compound, space group, method, valley splitting energy at the top of the valence band with the r2SCAN meta-GGA [meV]
LiNbRhIn, F-43m, r2SCAN with spin-orbit coupling, 30
orthorhombic Li3AlP2, Ibam, r2SCAN with spin-orbit coupling, 0.000